First-principles data

We ran r2SCAN+rVV10 on RbCsSe₅ (space group Cm, #8) and found that its elastic constant (C44) is 8.4 GPa, its elastic constant (C55) is 14.4 GPa, its elastic constant (C66) is 14.7 GPa, its elastic constant (C15) is -7.3 GPa, its elastic constant (C25) is -4.5 GPa and its elastic constant (C35) is -2.6 GPa.

We ran DFT (r2SCAN) on In₂AuHf₃ (space group P4/mmm, #123) and found that its elastic constant (C11) is 186 GPa, its elastic constant (C12) is 78.9 GPa, its elastic constant (C13) is 89.6 GPa, its elastic constant (C33) is 178 GPa, its elastic constant (C44) is 81.5 GPa and its elastic constant (C66) is 45.4 GPa.

We ran r2SCAN+rVV10 on AgVO₃·H₂O (space group Pnma, #62) and found that its elastic constant (C11) is 27.0 GPa, its elastic constant (C12) is 30.2 GPa, its elastic constant (C13) is 11.1 GPa, its elastic constant (C22) is 122 GPa, its elastic constant (C23) is 20.2 GPa and its elastic constant (C33) is 47.9 GPa.

When alpha-WP₂ is calculated with DFT (r2SCAN), the elastic constant (C46) is 46.9 GPa.

When BaMg3GeN4 (space group Cm) is calculated with DFT (r2SCAN), the elastic constant (C46) is -6.9 GPa.

We ran DFT (r2SCAN) on HfNi9Ge2 (space group P4/mmm) and found that its elastic constant (C11) is 292 GPa, its elastic constant (C12) is 165 GPa, its elastic constant (C13) is 168 GPa, its elastic constant (C33) is 287 GPa, its elastic constant (C44) is 122 GPa and its elastic constant (C66) is 113 GPa.

When In₇Pt₂Pu (space group I4/mmm, #139) is calculated with DFT (r2SCAN), the elastic constant (C11) is 109 GPa, the elastic constant (C12) is 62.6 GPa, the elastic constant (C13) is 52.5 GPa, the elastic constant (C33) is 116 GPa, the elastic constant (C44) is 33.7 GPa and the elastic constant (C66) is 42.6 GPa.

When Au₂Pd₈Ge (space group C2/m, #12) is calculated with DFT (r2SCAN), the elastic constant (C44) is 58.2 GPa, the elastic constant (C55) is 31.7 GPa, the elastic constant (C66) is 45.4 GPa, the elastic constant (C15) is -27.7 GPa, the elastic constant (C25) is -10.5 GPa and the elastic constant (C35) is 36.1 GPa.

When LaRu2B6 (space group Immm) is calculated with DFT (r2SCAN), the elastic constant (C44) is 130 GPa, the elastic constant (C55) is 144 GPa and the elastic constant (C66) is 176 GPa.

We ran DFT (r2SCAN) on Mg2HfZn3 (space group P4/mmm) and found that its elastic constant (C11) is 110 GPa, its elastic constant (C12) is 65.4 GPa, its elastic constant (C13) is 54.2 GPa, its elastic constant (C33) is 102 GPa, its elastic constant (C44) is 73.5 GPa and its elastic constant (C66) is 61.8 GPa.

When In₂ScS₄ (space group Imma, #74) is calculated with DFT (r2SCAN), the elastic constant (C11) is 81.9 GPa, the elastic constant (C12) is 43.9 GPa, the elastic constant (C13) is 49.6 GPa, the elastic constant (C22) is 89.4 GPa, the elastic constant (C23) is 62.6 GPa and the elastic constant (C33) is 87.1 GPa.

When AlCuNi₃Y (space group P2/m, #10) is calculated with DFT (r2SCAN), the elastic constant (C11) is 231 GPa, the elastic constant (C12) is 98.5 GPa, the elastic constant (C13) is 92.2 GPa, the elastic constant (C22) is 259 GPa, the elastic constant (C23) is 94.9 GPa and the elastic constant (C33) is 214 GPa.

We ran DFT (r2SCAN) on Ga₂RhMg₈ (space group C2/m, #12) and found that its elastic constant (C11) is 96.8 GPa, its elastic constant (C12) is 19.2 GPa, its elastic constant (C13) is 28.9 GPa, its elastic constant (C22) is 110 GPa, its elastic constant (C23) is 38.7 GPa and its elastic constant (C33) is 99.0 GPa.

We ran DFT (r2SCAN) on Rh₂VScSb₂ (space group Pmn2₁, #31) and found that its elastic constant (C44) is 63.0 GPa, its elastic constant (C55) is 59.9 GPa and its elastic constant (C66) is 49.2 GPa.

We ran r2SCAN+U on V₁₂O₂₉ (space group P1̄, #2) and found that its elastic constant (C24) is 3.5 GPa, its elastic constant (C25) is -0.4 GPa, its elastic constant (C26) is -0.2 GPa, its elastic constant (C34) is -0.3 GPa, its elastic constant (C35) is -0.3 GPa and its elastic constant (C36) is -0.1 GPa.

When Ag₂YLa₆ (space group C2/m, #12) is calculated with DFT (r2SCAN), the elastic constant (C44) is 15.5 GPa, the elastic constant (C55) is 14.6 GPa, the elastic constant (C66) is 20.2 GPa, the elastic constant (C15) is -1.8 GPa, the elastic constant (C25) is 1.2 GPa and the elastic constant (C35) is 2.3 GPa.